Computed values

Crystal  Space group  Theory  Basal-plane ρe-ph at 300 K [μΩ·cm]  Phonon-induced electrical resistivity in the c direction at 300 K [μΩ·cm]  λe-ph  Electronic MFP λe (T = 300 K) [nm]
TiAl4  R-3m  r²SCAN  8.783  42.68  0.499  10.72
NiRhP  P4/nmm  r²SCAN  19.50  19.06  0.161  16.84